Formula & Symmetry & Method & Remark & Result \\
\hline
Mg2Pd4AuBi & R-3m, rhombohedral & r²SCAN & - & cell volume (hexagonal axes, 24 atoms) 409.5 Å³; volume per atom 17.06 Å³ \\
eta-Hf3N2 & R-3m & GGA-PBE & - & unit cell volume (hexagonal axes, Z = 3) 209.3 Å³ \\
ordered In0.8Ga0.2Sb0.4As0.6 & R3m, rhombohedral & PET-OMat-S (machine-learned potential) & - & conventional cell volume (hexagonal axes, 30 atoms) 931.8 Å³ \\
BiSc6Se4 & Cmcm, orthorhombic & r²SCAN & - & cell volume 955.7 Å³; number of formula units Z 4 \\
CsGa3S5 & P2_1/c, monoclinic & r²SCAN+rVV10 & - & volume of the unit cell 935.6 Å³; number of formula units Z 4 \\
HfNbMn2 & P4/mmm, tetragonal & GGA-PBEsol & - & unit-cell volume (4 atoms) 57.78 Å³; volume per atom 14.44 Å³ \\
Ga4C2SSe & I-4, tetragonal & HSE & - & volume of the unit cell 262.6 Å³; number of formula units Z 2; volume per atom 16.41 Å³ \\
BaSrCuO2Se & I4/mmm, tetragonal & r²SCAN & - & cell volume 456.5 Å³; number of atoms in the cell 24 \\
L12 AlPt3 & - & LDA & - & unit cell volume 57.02 Å³; number of atoms in the cell 4 \\
Zr4NO & P-42_1m, tetragonal & GGA-PBEsol & - & unit cell volume (Z = 2) 187.9 Å³ \\
CsRbHCl & R3m, rhombohedral & GGA-PBEsol & - & unit cell volume (hexagonal axes, 12 atoms) 400.5 Å³ \\
BaZnSi & P6_3/mmc, hexagonal & HSE & - & volume of the unit cell 163.0 Å³; number of atoms in the cell 6 \\
CoPd3GeSi3 & Pm, monoclinic & GGA-PBE & - & unit-cell volume 117.4 Å³; number of formula units Z 1 \\
bcc Sn & - & GFN1-xTB (tight binding) & - & unit cell volume (2 atoms) 39.36 Å³ \\
K2PbNiAs2 & Cmce & GGA-PBE & - & unit cell volume (Z = 8) 1367 Å³ \\
ZnCo3Fe7GeO16 & P1, triclinic & r²SCAN+U & - & conventional cell volume 296.5 Å³; number of formula units Z 1 \\
rock-salt SrSe & - & GGA-PBE & - & unit cell volume 250.2 Å³; number of atoms in the cell 8 \\
K3ReH6 & Fm-3m, cubic & r²SCAN & - & cell volume V (Z = 4) 624.0 Å³ \\
MgAg4Zn2Ga & P4/mmm, tetragonal & MACE-MPA-0 (machine-learned potential) & doubtful: it relaxed to a cell whose proportions differ from the given one's by over 8% & cell volume (Z = 1) 135.5 Å³ \\
ScTiNi & P-62m, hexagonal & PET-OMat-S (machine-learned potential) & - & unit-cell volume 152.3 Å³; number of atoms in the cell 9 \\
MnRhAgSn & F-43m, cubic & MS1 & - & volume of the conventional unit cell (16 atoms) 261.2 Å³; volume per atom 16.33 Å³ \\
In4S3Te3 & P2/m, monoclinic & PBE+D3(BJ) & - & unit cell volume 263.0 Å³; number of formula units Z 1 \\
kröhnkite-type Na2Cd(SO4)2·2H2O & - & r²SCAN & - & cell volume 406.6 Å³; number of atoms in the cell 38 \\
RhSbS3 & Pnma, orthorhombic & r²SCAN & - & unit cell volume 401.4 Å³; number of formula units Z 4; volume per atom 20.07 Å³ \\